Calculated properties

We ran PET-OMAD-S (machine-learned potential) on Sc4AsP3 (Pm-3m) and found that its conventional cell volume (8 atoms) is 148.1 Å³ and its volume per atom is 18.51 Å³. We ran PET-OMAD-S (machine-learned potential) on NbHf2Si (P4/mmm) and found that its conventional cell volume (4 atoms) is 72.70 Å³ and its volume per atom is 18.17 Å³. We ran PBEsol+SOC on PdAg2Zn2 (R-3m) and found that its conventional cell volume (hexagonal axes, 15 atoms) is 223.5 Å³. When Ca3Li2O4 (R-3m) is calculated with hybrid DFT (HSE06), the conventional cell volume (hexagonal axes) is 322.4 Å³ and the number of formula units Z is 3. When Co4TaNb3 (P4/mmm) is calculated with DFT (PBEsol), the conventional cell volume is 112.7 Å³ and the number of formula units Z is 1. We ran r2SCAN+rVV10 on CaK8Po6 (I-42m) and found that its conventional cell volume is 1180 Å³ and its number of atoms in the cell is 30. When rock-salt NbC is calculated with DFT (r2SCAN), the conventional cell volume (8 atoms) is 90.02 Å³. We ran DFT (r2SCAN) on Ta4ScN5 (P63/mmc) and found that its conventional cell volume is 214.8 Å³ and its number of atoms in the cell is 20. When Cs4NBr (P-43m) is calculated with DFT (PBEsol), the conventional cell volume (Z = 1) is 396.9 Å³ and the volume per atom is 66.16 Å³. When VScGe2O7 (Cmme) is calculated with PBE+U, the conventional cell volume (Z = 4) is 478.7 Å³. When smithsonite (ZnCO3) (R-3c) is calculated with BEEF-vdW, the conventional cell volume (hexagonal axes, Z = 6) is 297.3 Å³. We ran Stillinger-Weber (force field) on Zn3SeTe2 (F222) and found that its conventional cell volume (24 atoms) is 636.0 Å³ and its volume per atom is 26.50 Å³. We ran DFT (r2SCAN) on Os4GdB4 (P42/n) and found that its conventional cell volume (18 atoms) is 227.0 Å³. We ran r2SCAN+rVV10 on LiMgSn (F-43m) and found that its conventional cell volume (Z = 4) is 293.5 Å³. We ran DFT (PBEsol) on IrLaMgSi2 (I-4m2) and found that its conventional cell volume is 182.7 Å³ and its number of atoms in the cell is 10. When Ag2CoAl (P4/mmm) is calculated with DFT (r2SCAN), the conventional cell volume (Z = 1) is 57.99 Å³. We ran HSEsol on Zr2VW (R-3m) and found that its conventional cell volume (hexagonal axes, 12 atoms) is 220.6 Å³. We ran GFN1-xTB (tight binding) on In3Ga2P4As (I-4m2) and found that its conventional cell volume is 494.8 Å³ and its number of formula units Z is 2. When Al3PtMoTi (Amm2) is calculated with HSEsol, the conventional cell volume (12 atoms) is 176.2 Å³. We ran DFT (r2SCAN) on Zr2MoIr (P4/mmm) and found that its conventional cell volume is 71.92 Å³ and its number of formula units Z is 1. We ran LDA+U on Ca3InO (Pm-3m) and found that its conventional cell volume is 107.0 Å³ and its number of formula units Z is 1. When Sc5Sb4Se (I4/m) is calculated with AM05, the conventional cell volume is 470.8 Å³, the number of atoms in the cell is 20 and the volume per atom is 23.54 Å³. When CuSbS3 (C2/m) is calculated with MACE-MPA-0 (machine-learned potential), the conventional cell volume is 551.3 Å³ and the number of formula units Z is 4. When MoTiMn2O6 (P1) is calculated with r2SCAN+U, the conventional cell volume (10 atoms) is 113.1 Å³.